Calculated properties

Pt$_9$AuGa$_2$ (P4/mmm) by r2SCAN → E_above_hull 49 meV per atom, cohesive energy per atom 5.29 eV/atom, density of states at the Fermi level 0.96 per eV per atom, bare Sommerfeld coefficient 27.1 mJ/(mol K²), crystal density 19.01 g/cc, heat of formation with spin-orbit effects included -0.249 eV/atom
Hf$_3$TiC$_2$N$_2$ (Pmm2) by PBEsol+DMFT → γ$_{el}$ 3.968 mJ/(mol K²)
Cu$_8$O$_7$ (Cm) by r2SCAN → E_above_hull 76 meV per atom, cohesive energy per atom 4.05 eV/atom, density of states at the Fermi level 0.14 per eV per atom, bare Sommerfeld coefficient 5.0 mJ/(mol K²), crystal density 6.16 g/cc
Y3IrIn3Ge2 (P-62m) by r2SCAN → E_above_hull 0.0 meV per atom, cohesive energy per atom 4.65 eV/atom, density of states at the Fermi level 0.23 per eV per atom, bare Sommerfeld coefficient 4.86 mJ/(mol K²), crystal density 7.96 g/cc, heat of formation with spin-orbit effects included -0.823 eV/atom
NbSi$_3$C$_4$ (Amm2), pressure: 6 GPa by PBEsol+DMFT → γ$_{el}$ 5.224 mJ/(mol K²)
V4GaPN2 (P-6m2) by r2SCAN → E_above_hull 101 meV per atom, cohesive energy per atom 5.24 eV/atom, density of states at the Fermi level 0.61 per eV per atom, bare Sommerfeld coefficient 11.60 mJ/(mol K²), crystal density 6.09 g/cc
TiMnPdCd (Pmmm), -0.75% biaxial strain in the (010) plane by PBEsol+DMFT → γ$_{el}$ 45.12 mJ/(mol K²)
FeCd11As24 (C222) by a learned potential, harmonic, on a structure that the potential relaxed and DFT didn't → MLIP ratio of the top to the bottom of the first phonon gap (1 if gapless) 1, vibrational zero-point energy calculated with a machine learning force field 27.5 meV per atom, harmonic lattice entropy at 298 K from ML force field phonons 1379 J/(mol K)
MgAgZn$_2$ (Pmmn) by r2SCAN → E_above_hull 41 meV per atom, cohesive energy per atom 1.98 eV/atom, density of states at the Fermi level 0.23 per eV per atom, bare Sommerfeld coefficient 2.16 mJ/(mol K²), crystal density 6.82 g/cc
CaSO$_4$ (I4$_1$/amd) by PET-OMAD-S (machine-learned potential) → standard entropy at 298.15 K 103.62 J/(mol K) [measured: CaSO4 (anhydrite (insoluble), Cmcm): standard entropy = 106.69 J/(mol K)]
Y$_2$NiSi (Amm2) by r2SCAN → E_above_hull 44 meV per atom, cohesive energy per atom 5.05 eV/atom, density of states at the Fermi level 0.74 per eV per atom, bare Sommerfeld coefficient 7.00 mJ/(mol K²), crystal density 5.14 g/cc
double perovskite La$_2$MgGeO$_6$ by a learned potential, harmonic, at constant volume, without any electrons' part, on a structure that the potential relaxed and DFT didn't → harmonic vibrational heat capacity at T = 298 K using a machine-learning force field (MLFF) 191 J/(mol K)
PdGeO$_4$ (C2/m) by r2SCAN+rVV10 → molar heat capacity at constant volume at 50 K 10.2 J/(mol K), molar heat capacity at constant volume at 100 K 29.4 J/(mol K), molar heat capacity at constant volume at 200 K 73.2 J/(mol K), molar heat capacity at constant volume at 298 K 103.2 J/(mol K), molar heat capacity at constant volume at 600 K 135.0 J/(mol K), molar heat capacity at constant volume at 1000 K 144.0 J/(mol K)
Mg$_2$AgIn (P4/mmm) by r2SCAN → E_above_hull 34 meV per atom, cohesive energy per atom 2.31 eV/atom, density of states at the Fermi level 0.31 per eV per atom, bare Sommerfeld coefficient 2.92 mJ/(mol K²), crystal density 5.57 g/cc
Hf-Al-O-N glass (cation ratio Hf:Al = 71:29, N/(N+O) = 0.3) by r2SCAN+rVV10 (remark: a learned potential made the glass) → S$_{vib}$ at T = 300 K 2.24 k_B per atom, phonon zero-point energy 73.8 meV per atom
InMgSnO$_x$ glass (In:Mg:Sn = 70:20:10) by r2SCAN+rVV10 (remark: a learned potential made the glass) → S$_{vib}$ at T = 300 K 2.56 k_B per atom, phonon zero-point energy 62.6 meV per atom